First-principles data

RhB in #62 | r²SCAN | ρ: 9.76 g cm⁻³ | cohesive energy (E_coh): 6.15 eV per atom | DOS at E_F: 0.101 per eV per atom
NbFeSb in F-43m | r²SCAN | shear modulus: 89.0 GPa | Young's modulus: 229 GPa | Poisson's ratio σ: 0.29 | ρ: 8.64 g cm⁻³ | bulk modulus under hydrostatic loading: 179 GPa | A^U: 0.35
orthorhombic perovskite YScO3(001), 10.8 Å slab | HSE | theoretical minimum direct energy gap: 4.985 eV
FeCo3Ga2(100) in #123, outermost layer FeGa2, subsurface 3 Co and, on the other side, outermost layer 3 Co, subsurface FeGa2 | r²SCAN | mean surface excess energy per unit area: 2.43 J m⁻² | mean tensile surface stress averaged over in-plane directions: 2.4 N/m
MgCl2(0001)/WSe2(0001) interface | r2SCAN+rVV10 with HSE06 band edges | valence band step from WSe2 to MgCl2: -3.89 eV | conduction band step from WSe2 to MgCl2: 1.69 eV
Cs3Ce2AcTe6 in C2/m | r2SCAN+rVV10 | electron effective mass m*: 32.00 m₀
K2TlPbCl6 in #14 | r2SCAN+rVV10 | cell volume per atom: 30 Å³/atom
Al(111)–1L-GeSe interface | r2SCAN+rVV10 with HSE06 band edges (remark: this method failed a lab check: a barrier's change between two contacts, against spectra) | Schottky barrier Φ_n: 0.806 eV | Schottky barrier Φ_p: 1.064 eV